DFT results

1. copper chromium tin sulfide (CuCrSnS4) (#74): r²SCAN mean spins with what they induce (Cr) 3 μB
2. thallium indium tin bromide (TlInSn2Br6) (#146): r²SCAN+rVV10 calculated band gap 2.9 eV
3. gadolinium telluride (GdTe3) (#63): r²SCAN+rVV10 states at Fermi level with spin-orbit coupling 0.21 per eV per atom
4. MoO3/ZnPS3 bilayer: r²SCAN+rVV10 with HSE06 band edges (remark: unreliable, as it has next to no gap; this method failed a lab check: barrier for holes) hole barrier from the lower sheet into the upper 2.46 eV
5. URh2Si2 (I4/mmm): r²SCAN states at Fermi level with spin-orbit coupling 0.61 per eV per atom
6. Ba2BiSbO6 (C2/m): M06-SX calculated band gap 3.2 eV
7. rock-salt MgO, Mg vacancy neighboring N incorporated on the O sublattice: HSE (remark: N_O–v_Mg(+5) may not be converged; N_O–v_Mg can rearrange into a lower defect) metastable transition level above valence band (+5/+4) 0.69 eV, metastable transition level below conduction band (+5/+4) 5.85 eV
8. intermetallic Tm3Rh3Ga8 (#71): r²SCAN elastic constant (C44) 51.1 GPa, elastic constant (C55) 73.9 GPa, elastic constant (C66) 52.7 GPa
9. IrPdSb4 (P21/c): r²SCAN states at the Fermi level 0.49 per eV per atom
10. intermetallic Hf2ZrPt9 (#123): r²SCAN reflectance (450 nm) 59 %, reflectance (550 nm) 53 %, reflectance (633 nm) 62 %, reflectance (650 nm) 62 %
11. calcium antimonide (CaSb3) (#12): r²SCAN+rVV10 unscreened plasma energy of free electrons 2.50 eV, least unscreened plasma energy over polarisations 1.43 eV, lowest plasmon 14.32 eV, sunlight absorbed by an opaque piece 49 %, daylight through a 10 nm film 15 %, width of hyperbolic range 0.04 eV
12. NaB3H8 (Pmmn), (010) surface: r²SCAN+rVV10 surface energy 0.1 J/m2
13. intermetallic Y2AuGa2 (#12): r²SCAN interband ε2 (3 eV) 11, interband ε2 (5 eV) 9.1
14. Y5Ni2Bi (I4/mcm), (001) surface, ending in Bi over 2 Y and, on the other side, ending in 2 Y over YNi2: r²SCAN mean surface energy 0.82 J/m², mean tensile surface stress averaged over directions 0.4 N/m
15. OsTe2 (Pnnm): r²SCAN + SOC (remark: The undoped crystal's own electrons and holes change the coefficient by 10 μV/K or more up to 10¹⁹ per cm³ at 900 K, and the second set's often at heavier doping and lower temperature too. Those values hang on the gap, and on giving electrons and holes the same relaxation time. r2SCAN usually makes a gap too narrow. HSE06 gives these bands a gap of 1.07 eV) undoped Seebeck coefficient (a, 600 K) -43 μV/K, undoped Seebeck coefficient (a, 900 K) -95 μV/K, undoped Seebeck coefficient (b, 600 K) -45 μV/K, undoped Seebeck coefficient (b, 900 K) -22 μV/K, undoped Seebeck coefficient (c, 600 K) -200 μV/K, undoped Seebeck coefficient (c, 900 K) -138 μV/K
16. LiYSe2 (I41/amd): HSE calculated smallest direct gap 2.394 eV
17. Sr2CdTeO6 (P21/c), electrons: HSE06 + SOC Seebeck coefficient at 300 K (doping 1e+18 per cm³) -371 μV/K, Seebeck coefficient at 300 K (doping 1e+19 per cm³) -184 μV/K, Seebeck coefficient at 300 K (doping 1e+20 per cm³) -55 μV/K
18. LaIr3AuB (P6/mmm): r²SCAN absorption of a small sphere in water (400 to 700 nm) 16 μm²/μm³, absorption of a small sphere in water (700 to 1350 nm) 4.3 μm²/μm³
19. intermetallic Ti2CrAl (#123): r²SCAN mean field temperature 549 K, Curie Weiss temperature 422 K, magnon bandwidth 353 meV
20. ScRh3 (111) on AgCoO2 (0001): r²SCAN+rVV10 with HSE06 band edges (remark: this method failed a lab check: a barrier's change between two metals on one substrate) electron barrier 1.49 eV, hole barrier 1.31 eV
21. SnZnAg2Te2S2 (#42), free holes: HSE06 + SOC Seebeck coefficient at 900 K (doping 1e+18 per cm³) -35 μV/K, Seebeck coefficient at 900 K (doping 1e+19 per cm³) 87 μV/K, Seebeck coefficient at 900 K (doping 1e+20 per cm³) 287 μV/K, Seebeck coefficient at 900 K (doping 1e+21 per cm³) 111 μV/K
22. Ag2GeTe2Se (#36), negative charge carriers (e⁻): r²SCAN + SOC (remark: The undoped crystal's own electrons and holes change the coefficient by 10 μV/K or more up to 10¹⁹ per cm³ at 600 K and up to 10²⁰ at 900 K, and the second set's often at heavier doping and lower temperature too. Those values hang on the gap, and on giving electrons and holes the same relaxation time. r2SCAN usually makes a gap too narrow. HSE06 gives these bands a gap of 0.53 eV) Seebeck coefficient at 300 K (doping 1e+18 per cm³) -188 μV/K, Seebeck coefficient at 300 K (doping 1e+19 per cm³) -71 μV/K, Seebeck coefficient at 300 K (doping 1e+20 per cm³) -81 μV/K, Seebeck coefficient at 300 K (doping 1e+21 per cm³) -44 μV/K
23. intermetallic CaNiGa2(010) surface (#63), spin polarisation off: r²SCAN work function 2.4 eV
24. CsCl-type BeTi, free holes: HSE06 + SOC highest power factor over relaxation time (300 K) 9.1 ×10¹⁰ W/(m K² s), highest power factor over relaxation time (600 K) 22 ×10¹⁰ W/(m K² s), highest power factor over relaxation time (900 K) 27 ×10¹⁰ W/(m K² s)
25. intermetallic MgYSn2 (#123), shear strain of +0.75% between the [001] and [110] directions: r²SCAN lowest optical phonon at the zone centre (negative if imaginary) 82.81 cm⁻¹
26. 15R-ZnS, 300 K: r²SCAN lattice thermal conductivity (a) 33 W/(m K), lattice thermal conductivity (b) 33 W/(m K), lattice thermal conductivity (c) 33 W/(m K); vs lab value: ZnS (wurtzite, P63mc): thermal conductivity 27 W/(m K) (in the basal plane); ZnS (zincblende, F-43m): thermal conductivity 26.4 W/(m K) (273 K, mineral)
27. cubic TiRb2F6 (#225): HSE12s calculated widest gap near the Fermi level 7.913 eV, calculated gap between filled and empty levels 7.913 eV
28. magnesium cadmium zinc telluride (MgCd2ZnTe4) (#121): Meep, on r²SCAN with the gap of HSE06 wire-grid extinction ratio at 248 nm 43.8 dB, wire-grid transmittance at 248 nm 37 %
29. Ru (#166): r²SCAN resistivity times mean free path along worst axis 9.69 ×10⁻¹⁶ Ω m²
30. PCl5 (C2/m): r²SCAN+rVV10 elastic constant (C11) 23.8 GPa, elastic constant (C12) 16.5 GPa, elastic constant (C13) 8.9 GPa, elastic constant (C22) 26.2 GPa, elastic constant (C23) 11.9 GPa, elastic constant (C33) 19.1 GPa
31. zinc manganese palladium oxide (Zn2MnPd2O8) (#12): r²SCAN net moment 0.0 μB/atom
32. NaInHfF6 (P312): GGA-PBEsol lowest optical phonon at the zone centre (negative if imaginary) 52.28 cm⁻¹, mean electronic relative permittivity 2.413, long-wavelength refractive index (mean over directions) 1.553, birefringence (extraordinary less ordinary index) 0.017